Q: What does r²SCAN give for a (011)-oriented ordered Zr1.5Ti0.5Bi surface in Immm, No. 71 (outermost layer Bi, subsurface Ti)?
A: The vacuum work function is 4.2 eV.